First-principles data

Calculations on LiCo2O4 in No. 10 with r2SCAN+U yield a r.m.s. amplitude of vibration of oxygen parallel to the a axis at 298 K of 0.066 angstrom, a root mean square displacement (RMSD) of O along the crystallographic b axis at 298 K of 0.065 angstrom and an rms displacement of O along c at 298 K of 0.081 angstrom. Calculations on zinc aluminate (110) [Fd-3m] covered by cadmium telluride (110) [F-43m] with r2SCAN+rVV10 with HSE06 band edges yield a valence band offset ΔEv (positive if lower in the substrate) of 2.52 eV and a conduction band offset ΔEc (positive if lower in the substrate) of -2.23 eV. Calculations on Cs2O in No. 166 with r2SCAN+D3(BJ) yield a density ρ of 4.696 g/cm³, a nearest-neighbor distance averaged over all atoms of 2.845 angstrom, a cell length a of 4.166 angstrom, a c-axis lattice parameter of 39.78 angstrom and a mean bond length between the Cs site and its 3 nearest neighbours of 2.845 angstrom. In the lab, Cs2O (hexagonal, R-3m) shows a density of 4.65 g/cm³ (298 K). With r²SCAN, we obtain for Ba2Zn3Ga4Sn in No. 115 an imaginary part of the interband dielectric function at 3 eV of 16 and an imaginary part of the interband dielectric function at 5 eV of 5.1. With r²SCAN, we obtain for Ca3Cu2O5 in Immm a volume per atom of 12 A^3/atom. With r2SCAN+rVV10, we obtain for AgNbS3 in No. 2 a shear modulus μ of 19.8 GPa, a Young's modulus E of 51.8 GPa, a Poisson's ratio ν of 0.31, a density ρ of 5.19 g/cm³, a B of 35.6 GPa and an elastic anisotropy (universal index) of 5.4. Calculations on Sr(HF2)F in No. 14 with r²SCAN yield a calculated energy gap of 7.6 eV. With r2SCAN with spin–orbit coupling, we obtain for HfTiMn2 in No. 123 a MAE per unit volume of 13.0 MJ/m³, a magnetocrystalline anisotropy energy of 2.7 meV per magnetic atom, a magnetocrystalline anisotropy field μ₀H_A of 48 T, a dimensionless magnetic hardness (κ) of 5.89, a theoretical maximum energy product of 94 kJ/m³ and a spin magnetization μ₀M of 0.69 T. Calculations on a vacant tin site in ilmenite-type MgSnO3 with r2SCAN with HSE06 band edges yield a (3-/4-) thermodynamic transition level above the valence band edge of 4.09 eV and a (3-/4-) thermodynamic transition level below the conduction band edge of 0.43 eV. Calculations on Mg5Ga3 in No. 140 with r²SCAN yield a CIELAB lightness L* of 90, an a* coordinate in CIELAB color space of 1, a b* coordinate in CIELAB colour space of 0.00 and a chroma (C*ab) of 1. With r2SCAN+rVV10, we obtain for KTlHgS2 in No. 13 a calculated energy gap of 1.7 eV. Calculations on 6R-TaSe2 (under biaxial strain of -1% in the (0001) plane) with rVV10 yield a density of states within about 0.2 eV of the Fermi energy of 0.660 states/eV per atom, a strain energy of 2.399 meV per atom and a mean in-plane stress (negative in compression) of -1.670 GPa.